First-principles data

Ta6Nb [#148] by PBEsol → cell volume (hexagonal axes) 370.7 Å³, number of formula units Z 3, volume per atom 17.65 Å³
rock-salt ZnTe [#225] by PBE → conventional cell volume 192.2 Å³, number of formula units Z 4, volume per atom 24.02 Å³
Mg9Gd2Os4Zn8 [I-42m] by PBE+U → volume of the unit cell (Z = 2) 922.8 Å³
Hf3TaO6 [#35] by r2SCAN → unit cell volume (Z = 2) 216.2 Å³, volume per atom 10.81 Å³